Calculated properties

RbCuSe (P63/mmc)
functional: r²SCAN+rVV10 with independent particles and HSE06's gap, where absorption reaches 1 per μm
photon energy at which absorption reaches 1 per μm: 1.33 eV

Pb2SnIF5 (Cm)
functional: r2SCAN
density: 6.92 g/cm³
cohesive energy: 3.84 eV/atom

NaGaH4 (Ama2)
functional: r2SCAN
magnetic moment: 0.00 μB/atom

LiBaCoH6 (Cm)
functional: r2SCAN
density: 3.26 g/cm³
energy above competing phases: 19 meV/atom